First-principles data

titanium ruthenium nickel silicide (TiRu2NiSi2) (space group #99) | DFT-r2SCAN | unit cell volume: 76.42 Å³ | number of atoms in the cell: 6
ZnTe (zinc telluride) | DFT (LDA) | unit cell volume (Z = 4): 217.0 Å³ | volume per atom: 27.12 Å³
BeGaAsTe (space group R3m) | r2SCAN+rVV10 | unit cell volume (hexagonal axes, Z = 3): 269.8 Å³ | volume per atom: 22.48 Å³
CoPdSi2 (space group Pmc21) | DFT-PBEsol | unit cell volume: 102.9 Å³ | number of formula units Z: 2
potassium vanadium oxide (KV5O8) (space group #12) | DFT-r2SCAN | unit cell volume: 658.6 Å³ | number of atoms in the cell: 56
yttrium nickel palladium carbide (Y2NiPdC) (space group #123) | DFT-r2SCAN | unit cell volume: 88.80 Å³ | number of formula units Z: 1
M'-type yttrium orthotantalate | DFT-PBEsol | unit cell volume (12 atoms): 145.3 Å³
vanadium titanium molybdenum sulfide (V2TiMoS8) (space group #25) | HSE06+D3(BJ) | unit cell volume: 200.1 Å³ | number of formula units Z: 1
cubic double perovskite barium yttrium niobate | SevenNet-l3i5 (machine-learned potential) | unit cell volume: 628.1 Å³ | number of atoms in the cell: 40 | volume per atom: 15.70 Å³
Ta2Nb3W (space group Cmmm) | DFT-HSE06 | unit cell volume: 210.2 Å³ | number of formula units Z: 2
strontium scandium zirconium oxide (SrSc2ZrO6) (space group #155) | rigid-ion Morse (force field) | unit cell volume (hexagonal axes, 30 atoms): 382.9 Å³
Hf6O11F2 (space group #2) | DFT-r2SCAN | unit cell volume: 436.2 Å³ | number of atoms in the cell: 38 | volume per atom: 11.48 Å³
Ge2BiSbSe6 (space group #146) | optPBE-vdW | unit cell volume (hexagonal axes, Z = 3): 867.3 Å³ | volume per atom: 28.91 Å³
magnesium mercury sulfide (MgHgS2) (space group #156) | DFT-r2SCAN | unit cell volume: 97.36 Å³ | number of formula units Z: 1
LaTiAl2O6 (space group P4/mmm) | DFT-PBE | unit cell volume (Z = 1): 103.1 Å³
CuPt-ordered Ga2AsSb (space group #160) | DFT (LDA) | unit cell volume (hexagonal axes, 12 atoms): 303.0 Å³ | volume per atom: 25.25 Å³
Cs3BiTe3 (space group P213) | r2SCAN+rVV10 | unit cell volume: 1376 Å³ | number of atoms in the cell: 28 | volume per atom: 49.15 Å³
ZrCuAl2 (space group P4/mmm) | DFT-PBEsol | unit cell volume (Z = 1): 63.82 Å³ | volume per atom: 15.95 Å³
YCo4Sn6 (space group I-42m) | DFT-r2SCAN | unit cell volume: 413.3 Å³ | number of formula units Z: 2 | volume per atom: 18.79 Å³
Ga5N2P3 (space group #44) | MACE-MPA-0 (machine-learned potential) | unit cell volume: 336.3 Å³ | number of atoms in the cell: 20
barium gold tin sulfide (BaAu2SnS4) (space group #23) | PET-OMat-S (machine-learned potential) | unit cell volume: 442.9 Å³ | number of atoms in the cell: 16
rhombohedral indium sesquioxide | DFT-PBEsol | unit cell volume (hexagonal axes): 383.7 Å³ | number of atoms in the cell: 30
LaPt3B (space group Pm-3m) | r2SCAN+rVV10 | unit cell volume (5 atoms): 84.60 Å³ | volume per atom: 16.92 Å³
calcium nickel oxide (CaNiO3) (space group #221) | MACE-MPA-0 (machine-learned potential) | unit cell volume: 55.02 Å³ | number of atoms in the cell: 5